Simulation summary

With MACE-MPA-0 (machine-learned potential), we obtain for Zr4Ti2TaBi [Amm2] a conventional cell volume of 335.1 Å³ and a number of atoms in the cell of 16.

Calculations on HfRhPtPd [Pmmm] with SevenNet-l3i5 (machine-learned potential) yield a unit cell volume of 64.31 Å³ and a number of formula units Z of 1.

Calculations on Rh16Ge15B [Pm, no. 6] with DFT (r2SCAN) yield a unit cell volume of 478.7 Å³, a number of formula units Z of 1 and a volume per atom of 14.96 Å³.

Calculations on LiB6O9F [Pna2_1, no. 33] with DFT (r2SCAN) yield a volume of the conventional unit cell of 705.8 Å³ and a number of atoms in the cell of 68.

Calculations on InGaScAsS3 [Cm] with PET-MAD-S 1.6 (machine-learned potential) yield a conventional cell volume of 367.5 Å³, a number of formula units Z of 2 and a volume per atom of 26.25 Å³.

With MACE-MPA-0 (machine-learned potential), we obtain for tungstia (WO3) [P6/mmm, no. 191] a cell volume (Z = 1) of 43.71 Å³.

Calculations on C6H12N4O8Ge [P-1] with rVV10 (remark: doubtful) yield a unit cell volume (62 atoms) of 617.3 Å³.

Calculations on Y2SnTe4 (yttrium tin telluride) [P4/mmm, no. 123] with r2SCAN+rVV10 yield a unit cell volume of 234.5 Å³ and a number of atoms in the cell of 7.

With DFT-PBEsol, we obtain for Ca2ScPO6 [I4/m] a unit cell volume (Z = 2) of 207.7 Å³.

With r2SCAN+rVV10, we obtain for HgZn2Te2S [Cmc2_1, no. 36] a conventional cell volume (24 atoms) of 646.8 Å³.

With MACE-MPA-0+D3(BJ) (machine-learned potential), we obtain for CaIrO3-type gallium sesquioxide a volume of the conventional unit cell of 187.3 Å³ and a number of formula units Z of 4.

With DFT-PBEsol, we obtain for HfSnS4 (hafnium tin sulfide) [Cmmm, no. 65] a cell volume V (Z = 2) of 270.5 Å³.

With DFT-PBEsol, we obtain for Cs2KVF6 [Fm-3m] a volume of the conventional unit cell of 726.3 Å³ and a number of formula units Z of 4.

With DFT-PBEsol, we obtain for TiTaPdAl3 intermetallic [Amm2, no. 38] a cell volume V (Z = 2) of 185.2 Å³.

With DFT-PBE, we obtain for gamma-TiAl [P4/mmm] a unit cell volume (2 atoms) of 32.45 Å³.

Calculations on Na2InBi intermetallic [Cmcm, no. 63] with SevenNet-0 (machine-learned potential) yield a unit cell volume of 486.7 Å³ and a number of formula units Z of 4.